Calculated properties

When the Zn-C pair (ZnGa–CGa) in GaN is calculated with HSE, the binding energy ((C_Ga-Zn_Ga)^{+} from C_Ga^{+} + Zn_Ga^{0}, positive = bound) is 1.30 eV and the binding energy ((C_Ga-Zn_Ga)^{0} from C_Ga^{+} + Zn_Ga^{-}, positive = bound) is 0.65 eV. When the Lu-Ca pair (LuHf–CaHf) in m-HfO2 is calculated with PBE0 (remark: the host may rearrange around Ca_Hf–Lu_Hf(-1); the host may rearrange around Ca_Hf(0)), the binding energy ((Ca_Hf-Lu_Hf)^{-} from Ca_Hf^{0} + Lu_Hf^{-}, positive = bound) is 0.43 eV. When the Si-P pair (SiN–PSi) in beta-Si3N4 (P63/m) is calculated with HSE (remark: P_Si–Si_N(0) can rearrange into a lower defect; P_Si–Si_N can rearrange into a lower defect), the binding energy (neutral defects, positive = bound) is 4.76 eV. When the O-Si pair (O_i–Si_Y) in C-type Y2O3 is calculated with HSE (remark: the host may rearrange around Si_Y–O_i(+3)), the binding energy ((Si_Y-O_i)^{3+} from Si_Y^{2+} + O_i^{+}, positive = bound) is 0.67 eV. We ran PBE0 on Hf on Si's site next to interstitial Cu in alpha-quartz SiO2 (P3221) and found that its binding energy ((Hf_Si-Cu_i)^{2+} from Hf_Si^{0} + Cu_i^{2+}, positive = bound) is 0.36 eV and its binding energy ((Hf_Si-Cu_i)^{+} from Hf_Si^{0} + Cu_i^{+}, positive = bound) is 0.31 eV. We ran PBE0 on the Si-Al pair (SiGe–AlGe) in quartz-type GeO2 and found that its binding energy ((Al_Ge-Si_Ge)^{+} from Al_Ge^{+} + Si_Ge^{0}, positive = bound) is -0.01 eV, its binding energy ((Al_Ge-Si_Ge)^{0} from Al_Ge^{0} + Si_Ge^{0}, positive = bound) is 0.07 eV and its binding energy ((Al_Ge-Si_Ge)^{-} from Al_Ge^{-} + Si_Ge^{0}, positive = bound) is 0.02 eV. When the H-N pair (H_i–N_O) in cubic Sc2O3 (Ia-3) is calculated with HSE (remark: N_O–H_i(+5) may not be converged), the binding energy (Fermi level at the host's own trapped hole's level, positive = bound) is -0.73 eV. We ran HSE on the O-Cl pair (O_i–Cl_O) in monoclinic ZrO2 and found that its binding energy (EF = Ev + Eg/2, positive = bound) is 0.98 eV and its binding energy (n-type limit, EF = Ec, positive = bound) is 0.63 eV. We ran r²SCAN on the Zr-Ge pair (ZrAl–GeAl) in AlN (remark: the host may rearrange around Ge_Al–Zr_Al(-2)) and found that its binding energy ((Ge_Al-Zr_Al)^{2-} from Ge_Al^{-} + Zr_Al^{-}, positive = bound) is 1.30 eV. When the vacancy-Si pair (VAl–SiAl) in θ-Al2O3 (C2/m) is calculated with HSE (remark: v_Al(-3) may not be converged), the binding energy (EF = Ev + Eg/2, positive = bound) is 1.48 eV and the binding energy (n-type limit, EF = Ec, positive = bound) is 0.72 eV. We ran HSE on the vacancy-Si pair (VAs–SiGa) in GaAs (remark: Si_Ga–v_As can rearrange into a lower defect; v_As can rearrange into a lower defect) and found that its binding energy (p-type limit, EF = Ev, positive = bound) is -0.25 eV, its binding energy (EF = Ev + Eg/2, positive = bound) is 0.18 eV and its binding energy (neutral defects, positive = bound) is 1.13 eV. We ran HSE on P on Se's site next to a vacancy of W in 2H-WSe2 (P63/mmc) (remark: P_Se–v_W can rearrange into a lower defect) and found that its binding energy ((P_Se-V_W)^{-} from P_Se^{-} + V_W^{0}, positive = bound) is 0.61 eV and its binding energy ((P_Se-V_W)^{2-} from P_Se^{-} + V_W^{-}, positive = bound) is 0.08 eV.